Calculated properties

Crystal & Symmetry & Functional & Result \\
\hline
orthorhombic CsLu$_7$S$_{11}$ & Cmce & LDA & unit-cell volume 3574 Å³; number of atoms in the cell 152 \\
V3In & P4/mmm & LDA & unit-cell volume 57.70 Å³; number of atoms in the cell 4 \\
Ru3Mo & Pmmm & PBEsol & unit-cell volume (Z = 1) 55.38 Å³; volume per atom 13.84 Å³ \\
Hf3TaC4 & Pm-3m & PBE & unit-cell volume 97.43 Å³; number of formula units Z 1 \\
trigonal In$_4$Bi & P$\bar{3}$m1 & LDA & unit-cell volume 131.5 Å³; number of atoms in the cell 5 \\
cubic Hf$_4$Ta$_4$MnRu$_7$ & P$\bar{4}$3m & PBEsol & unit-cell volume (Z = 1) 252.1 Å³ \\
Cd3S2Se & P-3m1 & PET-OMat-S (machine-learned potential) & unit-cell volume 130.7 Å³; number of formula units Z 1 \\
trigonal Sm$_2$HfN$_3$ & P$\bar{3}$m1 & r2SCAN & unit-cell volume (Z = 1) 85.74 Å³ \\